When Cd2ZnSeTe2 in Cmc2_1 is calculated with PBEsol, the cell volume V (24 atoms) is 714.4 Å³.
We ran revPBE on Pb2VO2(SeO3)2Cl in P21 (remark: it relaxed far from the starting structure) and found that its cell volume V is 538.4 Å³ and its number of formula units Z is 2.
We ran LDA on TaO (tantalum monoxide) in R-3m and found that its cell volume V (hexagonal axes) is 63.20 Å³ and its number of formula units Z is 3.
We ran LDA on 1T-platinum diselenide in P-3m1 and found that its cell volume V (Z = 1) is 57.74 Å³.
We ran r²SCAN on Dy6CoTe2 in Amm2 and found that its cell volume V is 472.3 Å³ and its number of atoms in the cell is 18.
We ran r²SCAN on Sr2AcRuO6 in P2_1/c and found that its cell volume V (Z = 2) is 303.6 Å³.
When fluorite-type SnO2 in Fm-3m is calculated with LAK, the cell volume V is 132.8 Å³ and the number of atoms in the cell is 12.
When W2IrAg in Pmm2 is calculated with PBE, the cell volume V (4 atoms) is 62.73 Å³ and the volume per atom is 15.68 Å³.
When h-gallium(II) telluride is calculated with PBE+D3(BJ), the cell volume V (Z = 4) is 240.3 Å³ and the volume per atom is 30.04 Å³.
We ran SevenNet-0 (machine-learned potential) on SiO2 (silicon dioxide) in P1 and found that its cell volume V is 210.0 Å³ and its number of atoms in the cell is 12.
When mitrofanovite Pt3Te4 is calculated with r2SCAN+D4, the cell volume V (hexagonal axes) is 499.8 Å³ and the number of atoms in the cell is 21.
We ran PBEsol on BaMnCoP2 in I-4m2 and found that its cell volume V is 173.5 Å³, its number of atoms in the cell is 10 and its volume per atom is 17.35 Å³.